Within DFT (r2SCAN), HfMoCu in P4/nmm is found to have an interband ε2 (3 eV) of 22 and an interband ε2 (5 eV) of 12. FeB-type YNi in No. 62 was studied in DFT (r2SCAN), where its interband ε2 (3 eV) equals 11 and its interband ε2 (5 eV) equals 4.9. CoTaTe2 in P21/c was studied in r²SCAN+rVV10, where its interband ε2 (0.5 eV) equals 25, its interband ε2 (0.75 eV) equals 23, its interband ε2 (1 eV) equals 18, its interband ε2 (1.25 eV) equals 15, its interband ε2 (1.5 eV) equals 16 and its interband ε2 (2 eV) equals 14. Within DFT (r2SCAN), MnPt5Cu2 in No. 139 is found to have an interband ε2 (3 eV) of 15 and an interband ε2 (5 eV) of 5.1. Within DFT (r2SCAN), Pd5Au5Zn2 in No. 12 is found to have an interband ε2 (0.5 eV) of 80, an interband ε2 (0.75 eV) of 30, an interband ε2 (1 eV) of 23, an interband ε2 (1.25 eV) of 22, an interband ε2 (1.5 eV) of 20 and an interband ε2 (2 eV) of 14. Nb6NiAl2 in No. 189 was studied in DFT (r2SCAN), where its interband ε2 (3 eV) equals 20 and its interband ε2 (5 eV) equals 11. ZnAuTe2 in I-42d was studied in r²SCAN+rVV10, where its interband ε2 (0.5 eV) equals 13, its interband ε2 (0.75 eV) equals 22, its interband ε2 (1 eV) equals 17, its interband ε2 (1.25 eV) equals 7.0, its interband ε2 (1.5 eV) equals 3.9 and its interband ε2 (2 eV) equals 1.0. Within DFT (r2SCAN), CaIrInSn in Cmc21 is found to have an interband ε2 (3 eV) of 12 and an interband ε2 (5 eV) of 7.6. Within DFT (r2SCAN), Mn6CoRu in Cmmm is found to have an interband ε2 (3 eV) of 20 and an interband ε2 (5 eV) of 7.5. Within r²SCAN+rVV10, MgInBi in No. 216 is found to have an interband ε2 (3 eV) of 5.1 and an interband ε2 (5 eV) of 5.8. LaAg2Al5 in Immm was studied in DFT (r2SCAN), where its interband ε2 (0.5 eV) equals 44, its interband ε2 (0.75 eV) equals 41, its interband ε2 (1 eV) equals 40, its interband ε2 (1.25 eV) equals 32, its interband ε2 (1.5 eV) equals 33 and its interband ε2 (2 eV) equals 34. Pd3AuAl2 in P21/m was studied in DFT (r2SCAN), where its interband ε2 (3 eV) equals 9.1 and its interband ε2 (5 eV) equals 6.1. PaRuPt2 in P4/mmm was studied in DFT (r2SCAN), where its interband ε2 (3 eV) equals 23 and its interband ε2 (5 eV) equals 14. SmZn5 in No. 191 was studied in DFT (r2SCAN), where its interband ε2 (0.5 eV) equals 45, its interband ε2 (0.75 eV) equals 24, its interband ε2 (1 eV) equals 23, its interband ε2 (1.25 eV) equals 25, its interband ε2 (1.5 eV) equals 22 and its interband ε2 (2 eV) equals 24. Within DFT (r2SCAN), Sr3LaSi8 in No. 115 is found to have an interband ε2 (0.5 eV) of 43, an interband ε2 (0.75 eV) of 40, an interband ε2 (1 eV) of 38, an interband ε2 (1.25 eV) of 28, an interband ε2 (1.5 eV) of 20 and an interband ε2 (2 eV) of 14. Within DFT (r2SCAN), PdPt9Cu2 in No. 123 is found to have an interband ε2 (0.5 eV) of 167, an interband ε2 (0.75 eV) of 102, an interband ε2 (1 eV) of 58, an interband ε2 (1.25 eV) of 37, an interband ε2 (1.5 eV) of 29 and an interband ε2 (2 eV) of 21. TiNbAl in P63/mmc was studied in DFT (r2SCAN), where its interband ε2 (3 eV) equals 16 and its interband ε2 (5 eV) equals 9.3. Within DFT (r2SCAN), YMg2Rh3 in No. 164 is found to have an interband ε2 (3 eV) of 8.8 and an interband ε2 (5 eV) of 5.8. Within DFT (r2SCAN), NbV4W3 in No. 47 is found to have an interband ε2 (3 eV) of 21 and an interband ε2 (5 eV) of 21. Within DFT (r2SCAN), Y2Ni2Sn in No. 127 is found to have an interband ε2 (0.5 eV) of 59, an interband ε2 (0.75 eV) of 54, an interband ε2 (1 eV) of 26, an interband ε2 (1.25 eV) of 27, an interband ε2 (1.5 eV) of 28 and an interband ε2 (2 eV) of 18. NbNi6Cu in No. 187 was studied in DFT (r2SCAN), where its interband ε2 (3 eV) equals 21 and its interband ε2 (5 eV) equals 9.3. Within DFT (r2SCAN), Ni4PdAlP in No. 123 is found to have an interband ε2 (0.5 eV) of 22, an interband ε2 (0.75 eV) of 39, an interband ε2 (1 eV) of 64, an interband ε2 (1.25 eV) of 44, an interband ε2 (1.5 eV) of 33 and an interband ε2 (2 eV) of 24. CmIr2 in No. 227 was studied in DFT (r2SCAN), where its interband ε2 (3 eV) equals 14 and its interband ε2 (5 eV) equals 9.2. DyCo4B in P6/mmm was studied in DFT (r2SCAN), where its interband ε2 (0.5 eV) equals 75, its interband ε2 (0.75 eV) equals 57, its interband ε2 (1 eV) equals 49, its interband ε2 (1.25 eV) equals 36, its interband ε2 (1.5 eV) equals 31 and its interband ε2 (2 eV) equals 22. Bi2In2Se5 in No. 164 was studied in r²SCAN+rVV10, where its interband ε2 (3 eV) equals 20 and its interband ε2 (5 eV) equals 6.4. Within DFT (r2SCAN), La2Pt4InAl3 in No. 115 is found to have an interband ε2 (3 eV) of 6.5 and an interband ε2 (5 eV) of 7.0. Within DFT (r2SCAN), Ta2VIr in No. 225 is found to have an interband ε2 (3 eV) of 19 and an interband ε2 (5 eV) of 13. Zr4Ru7As6 in No. 229 was studied in DFT (r2SCAN), where its interband ε2 (0.5 eV) equals 16, its interband ε2 (0.75 eV) equals 17, its interband ε2 (1 eV) equals 19, its interband ε2 (1.25 eV) equals 33, its interband ε2 (1.5 eV) equals 25 and its interband ε2 (2 eV) equals 17. Within DFT (r2SCAN), LaPd5P in P4/mmm is found to have an interband ε2 (0.5 eV) of 38, an interband ε2 (0.75 eV) of 21, an interband ε2 (1 eV) of 20, an interband ε2 (1.25 eV) of 22, an interband ε2 (1.5 eV) of 20 and an interband ε2 (2 eV) of 21. Within DFT (r2SCAN), ScNiPd in No. 12 is found to have an interband ε2 (0.5 eV) of 33, an interband ε2 (0.75 eV) of 37, an interband ε2 (1 eV) of 34, an interband ε2 (1.25 eV) of 30, an interband ε2 (1.5 eV) of 25 and an interband ε2 (2 eV) of 21. Within DFT (r2SCAN), ScMg6Zn6 in Immm is found to have an interband ε2 (3 eV) of 11 and an interband ε2 (5 eV) of 2.3. MnPt6Cu in No. 225 was studied in DFT (r2SCAN), where its interband ε2 (0.5 eV) equals 102, its interband ε2 (0.75 eV) equals 92, its interband ε2 (1 eV) equals 61, its interband ε2 (1.25 eV) equals 36, its interband ε2 (1.5 eV) equals 28 and its interband ε2 (2 eV) equals 22.